DFT results

SrCuMn₂O₅ in P2₁/c; r2SCAN+U; unit-cell volume (Z = 8): 833.0 Å³
KBaZnF6 in P312; r2SCAN; unit-cell volume: 160.7 Å³; number of formula units Z: 1
stannite-type Cu₂HgSnTe₄; BEEF-vdW; unit-cell volume: 515.4 Å³; number of atoms in the cell: 16; volume per atom: 32.22 Å³
Ti₃AsTe₂ in R3̄m; r2SCAN+rVV10; unit-cell volume (hexagonal axes): 364.7 Å³; number of atoms in the cell: 18
YRe2SiC in Pnma; PBEsol; unit-cell volume: 307.2 Å³; number of formula units Z: 4; volume per atom: 15.36 Å³
YPaO₄ in Fd3̄m; r2SCAN; unit-cell volume: 1247 Å³; number of formula units Z: 16; volume per atom: 12.99 Å³
Ti₂CuAl₃ in Cmmm; r2SCAN+SOC; unit-cell volume: 180.2 Å³; number of atoms in the cell: 12
CsP in P212121; r2SCAN+rVV10; unit-cell volume (16 atoms): 544.6 Å³
Zr7TiO16 in P1; r2SCAN; unit-cell volume: 271.0 Å³; number of atoms in the cell: 24
ordered La₂Cr₂Se₀.₅S₀.₅ in C2/m; PBEsol (remark: not the ground state; doubtful); unit-cell volume (20 atoms): 448.6 Å³
SrTiGeO₅ in C2/c; PBE; unit-cell volume: 421.1 Å³; number of atoms in the cell: 32; volume per atom: 13.16 Å³
La₄Ir₃ in C2/m; r2SCAN; unit-cell volume: 401.7 Å³; number of atoms in the cell: 14
RbSe4I in F-43m; PBE; unit-cell volume: 1164 Å³; number of atoms in the cell: 24
Rb₂Sc₂ZrTe₆ in C2/m; r2SCAN+rVV10; unit-cell volume (Z = 2): 784.1 Å³
PtPdNi₂Si₂ in P3m1; PET-OMat-S (machine-learned potential); unit-cell volume: 80.68 Å³; number of atoms in the cell: 6; volume per atom: 13.45 Å³
In₃Sb₂Te in P6₃/mmc; r2SCAN; unit-cell volume (Z = 2): 347.3 Å³; volume per atom: 28.94 Å³
AgFe₂I₂Br₆ in P1̄; r2SCAN+U+rVV10; unit-cell volume: 762.3 Å³; number of atoms in the cell: 22
HgMg7S6Se2 in P3m1; HSE06; unit-cell volume: 382.9 Å³; number of formula units Z: 1; volume per atom: 23.93 Å³
MoCo₃ in P6̄m2; r2SCAN (remark: doubtful); unit-cell volume: 48.29 Å³; number of atoms in the cell: 4
CaAsO2Cl in P21/m; SevenNet-0 (machine-learned potential); unit-cell volume (10 atoms): 186.0 Å³
CsAgO₂ in Cmcm; PBEsol; unit-cell volume: 377.1 Å³; number of atoms in the cell: 16
NbMoRu₂ in P4/mmm; PBEsol; unit-cell volume: 59.65 Å³; number of atoms in the cell: 4
RbHgBiBr₃Cl₃ in P1; AM05; unit-cell volume: 340.1 Å³; number of atoms in the cell: 9; volume per atom: 37.79 Å³
Na₃LuCl₆ in R3̄; PET-OMAD-S+D3(BJ) (machine-learned potential); unit-cell volume (hexagonal axes): 731.8 Å³; number of atoms in the cell: 30
Sr₂ScNbO₆ in I4/m; SevenNet-l3i5 (machine-learned potential); unit-cell volume: 271.0 Å³; number of atoms in the cell: 20
La₄IrO₇ in C2/m; r2SCAN; unit-cell volume: 372.4 Å³; number of formula units Z: 2
Au₂Bi in Fd3̄m; PBE; unit-cell volume (Z = 8): 527.9 Å³
ZrPd₂Si₂ in Cmc2₁; PET-OMAD-S (machine-learned potential); unit-cell volume: 311.2 Å³; number of atoms in the cell: 20
Nb₃MoAl₂B₂ in P3m1; r2SCAN; unit-cell volume: 118.9 Å³; number of atoms in the cell: 8; volume per atom: 14.87 Å³
MgPb₃S₃Se in R3m; AM05; unit-cell volume (hexagonal axes, 24 atoms): 587.3 Å³
C2H6BiN9OS in P-1; r2SCAN+rVV10; unit-cell volume (40 atoms): 452.8 Å³
SnCoPF in P4/mmm; PBE; unit-cell volume (4 atoms): 70.69 Å³; volume per atom: 17.67 Å³